DFT results

When SbTaBr8 (space group No. 10) is calculated with r²SCAN+D3(BJ)-ATM, the unit-cell volume is 317.9 Å³, the number of formula units Z is 1 and the volume per atom is 31.79 Å³.
We ran DFT (PBEsol) on PdTl2F3Cl (space group No. 38) and found that its unit-cell volume (14 atoms) is 300.5 Å³.
When SnSi3O8 (space group C2) is calculated with SevenNet-0 (machine-learned potential), the unit-cell volume is 396.7 Å³ and the number of formula units Z is 2.
When SrCa2LaNi (space group P4/mmm) is calculated with DFT (r2SCAN), the unit-cell volume is 182.3 Å³, the number of formula units Z is 1 and the volume per atom is 36.47 Å³.
When double perovskite MgBa2TeO6 is calculated with DFT (r2SCAN), the unit-cell volume is 536.7 Å³ and the number of formula units Z is 4.
When hexagonal close-packed aluminum is calculated with vdW-DF, the unit-cell volume (2 atoms) is 34.81 Å³.
We ran DFT (r2SCAN) on Na2BaCd2Sn2 (space group R-3m) and found that its unit-cell volume (hexagonal axes, Z = 3) is 631.1 Å³.
We ran DFT (r2SCAN) on Cr8MgGa (space group P-1) and found that its unit-cell volume (10 atoms) is 120.9 Å³.
We ran hybrid DFT (HSE06) on half-Heusler CuMgSb (space group No. 216) and found that its unit-cell volume is 239.3 Å³ and its number of formula units Z is 4.
We ran DFT (r2SCAN) on the rhodium tin silicide Rh2SnSi (space group No. 14) and found that its unit-cell volume is 257.0 Å³, its number of formula units Z is 4 and its volume per atom is 16.06 Å³.
When the yttrium gallium nitride YGa3N4 (space group No. 12) is calculated with DFT (PBE), the unit-cell volume is 183.0 Å³, the number of atoms in the cell is 16 and the volume per atom is 11.44 Å³.
We ran DFT (r2SCAN) on the lanthanum copper aluminum selenide LaCu2AlSe4 (space group No. 152) and found that its unit-cell volume (Z = 3) is 557.8 Å³ and its volume per atom is 23.24 Å³.
When the Dy-Ti-Ga compound DyTi2Ga4 (space group No. 139) is calculated with DFT (r2SCAN), the unit-cell volume (14 atoms) is 247.0 Å³.
We ran DFT (r2SCAN) on Cu3S2 (space group R32) and found that its unit-cell volume (hexagonal axes, 15 atoms) is 226.8 Å³ and its volume per atom is 15.12 Å³.
When InSi2P (space group No. 31) is calculated with r²SCAN+rVV10, the unit-cell volume (Z = 2) is 179.9 Å³ and the volume per atom is 22.49 Å³.
We ran PET-OMat-S (machine-learned potential) on the Fe-Co-Pd-Mn compound FeCoPdMn (space group No. 47) and found that its unit-cell volume (Z = 1) is 53.46 Å³.
We ran DFT-LDA on Ge2BiGaTe5 (space group No. 156) and found that its unit-cell volume is 248.8 Å³ and its number of formula units Z is 1.
When CdHg3Se2STe (space group Cm) is calculated with PET-OMAD-S (machine-learned potential), the unit-cell volume is 466.1 Å³, the number of formula units Z is 2 and the volume per atom is 29.13 Å³.
We ran DFT-LDA on nickel monoaluminide (NiAl) (space group No. 166) and found that its unit-cell volume (hexagonal axes, 6 atoms) is 70.85 Å³ and its volume per atom is 11.81 Å³.
When the hafnium germanide HfGe (space group No. 63) is calculated with DFT (r2SCAN), the unit-cell volume is 145.1 Å³, the number of formula units Z is 4 and the volume per atom is 18.14 Å³.
We ran vdW-DF-cx on BiSbTe (space group P3m1) and found that its unit-cell volume (Z = 3) is 301.7 Å³.
When TlZn2RhSe4 (space group P3m1) is calculated with hybrid DFT (HSE06), the unit-cell volume (Z = 1) is 184.5 Å³ and the volume per atom is 23.06 Å³.
We ran DFT (r2SCAN) on the Fe-Pt-Cu compound FePt2Cu (space group No. 139) and found that its unit-cell volume is 109.5 Å³ and its number of atoms in the cell is 8.
We ran DFT (PBEsol) on the yttrium ruthenium silicide YRu3Si2 (space group No. 191) and found that its unit-cell volume (6 atoms) is 94.31 Å³.
We ran DFT (r2SCAN) on Na2PtO2 (space group Immm) and found that its unit-cell volume is 134.6 Å³ and its number of atoms in the cell is 10.
When nickel(II) telluride (NiTe) (space group No. 160) is calculated with r²SCAN+SOC, the unit-cell volume (hexagonal axes, 18 atoms) is 344.7 Å³.
When L10 manganese aluminum is calculated with MACE-MPA-0 (machine-learned potential) (remark: doubtful: it relaxed to a cell whose proportions differ from the given one's by over 8%), the unit-cell volume is 26.69 Å³ and the number of formula units Z is 1.
When LiIO3 (space group P63) is calculated with DFT-LDA, the unit-cell volume is 120.8 Å³ and the number of atoms in the cell is 10.
We ran DFT (r2SCAN) on Ag4WO5 (space group P4212) and found that its unit-cell volume (20 atoms) is 300.2 Å³ and its volume per atom is 15.01 Å³.
We ran DFT (r2SCAN) on the Sr-Mg-Sn compound Sr3MgSn2 (space group No. 11) and found that its unit-cell volume (Z = 2) is 408.6 Å³.
We ran DFT (PBEsol) on the Ba-Ni-Sn compound BaNiSn (space group No. 12) and found that its unit-cell volume (12 atoms) is 310.6 Å³.
When tin selenide (SnSe) (space group No. 36) is calculated with vdW-DF-cx, the unit-cell volume (Z = 4) is 208.6 Å³.